Computed values

SevenNet-0 (machine-learned potential) predicts that antiperovskite Ca₃PbO has a volume of the unit cell (5 atoms) of 116.4 Å³.
r2SCAN gives Ni₆SiAs (space group #123) a volume of the unit cell of 86.08 Å³ and a number of atoms in the cell of 8.